Calculated properties

- Mo2Ti2C3 [C2/m]: PBEsol conventional cell volume (14 atoms) 155.1 Å³
- Zn3Hg2CdSe3Te3 [P31m]: PBEsol unit cell volume (12 atoms) 338.8 Å³
- AlScY [Cmcm]: r²SCAN+rVV10 volume of the unit cell (12 atoms) 286.1 Å³
- CuMo3 [Pm-3m]: EAM (force field) conventional cell volume (4 atoms) 64.75 Å³
- MgCd2STe2 [I-4m2]: rSCAN unit cell volume (Z = 2) 374.1 Å³
- AlGaTh [P-6m2]: r²SCAN+rVV10 unit-cell volume (Z = 1) 67.50 Å³, volume per atom 22.50 Å³
- CrPm16Se7O48 [P-1]: r2SCAN unit cell volume 933.8 Å³, number of formula units Z 1
- Bi4O5S [Pca21]: r²SCAN+rVV10 unit cell volume (80 atoms) 1374 Å³, volume per atom 17.18 Å³
- Al3Au2CuTi2Hf [Amm2]: r2SCAN cell volume V 298.6 Å³, number of atoms in the cell 18
- CsNi2B2 [P21/c]: r2SCAN cell volume (Z = 2) 184.2 Å³, volume per atom 18.42 Å³
- Sr3Bi4I2 [I4/mmm]: rev-vdW-DF2 conventional cell volume 649.1 Å³, number of atoms in the cell 18, volume per atom 36.06 Å³
- InGa2BAs4 [Pmm2]: PBEsol cell volume V (8 atoms) 171.0 Å³, volume per atom 21.38 Å³
- Al4C2Ge [R3m]: LAK volume of the conventional unit cell (hexagonal axes) 300.4 Å³, number of formula units Z 3
- Ga4Sr [I4/mmm]: PBEsol unit cell volume 205.3 Å³, number of atoms in the cell 10
- double perovskite IrLa2NaO6: r2SCAN unit-cell volume (Z = 2) 267.6 Å³, volume per atom 13.38 Å³
- Co4NbTi [P4122]: PBEsol cell volume 286.5 Å³, number of atoms in the cell 24, volume per atom 11.94 Å³
- NbZrHf2O8 [I-42m]: PBEsol unit cell volume 259.3 Å³, number of formula units Z 2
- BiIn3Au4Ba2 [P-4m2]: r2SCAN unit cell volume (Z = 1) 272.9 Å³, volume per atom 27.29 Å³
- Li6NI3 [I4/m]: r2SCAN cell volume V (20 atoms) 431.2 Å³, volume per atom 21.56 Å³
- Pt2TiZrSi2 [P-4m2]: PBEsol volume of the conventional unit cell 105.8 Å³, number of formula units Z 1, volume per atom 17.64 Å³
- CrAg2F6 [P42/mnm]: r²SCAN+U volume of the conventional unit cell 253.1 Å³, number of formula units Z 2
- InAs [Immm]: PET-MAD-S 1.6 (machine-learned potential) unit cell volume 91.94 Å³, number of formula units Z 2
- AlCuSSe [Cc]: r2SCAN unit cell volume (Z = 4) 318.5 Å³
- KBaB5O9 [P21/c]: MS2 unit cell volume (64 atoms) 799.4 Å³, volume per atom 12.49 Å³
- marcasite-type ruthenium diantimonide [Pnnm]: rev-vdW-DF2 volume of the unit cell 129.6 Å³, number of atoms in the cell 6, volume per atom 21.60 Å³
- ScInGaAl [Pmmm]: TM conventional cell volume 73.72 Å³, number of atoms in the cell 4
- Ga2InN3 [P63mc]: PET-OMat-S (machine-learned potential) unit cell volume (12 atoms) 158.0 Å³
- CaKSbCl6 [P312]: r²SCAN+rVV10 unit-cell volume (9 atoms) 275.9 Å³
- C14H24Cl12MnN8Nb6 [Fm-3m]: r²SCAN+rVV10 volume of the unit cell (260 atoms) 3627 Å³
- ordered Ge0.5Si0.5O2 [P312]: rigid-ion Morse (force field) (remark: doubtful) unit cell volume (12 atoms) 226.3 Å³
- AlInP2 [Cm]: PBEsol volume of the unit cell 546.0 Å³, number of formula units Z 6
- ZrPbTl3Te4I [P41]: r²SCAN+rVV10 unit-cell volume (40 atoms) 1393 Å³, volume per atom 34.82 Å³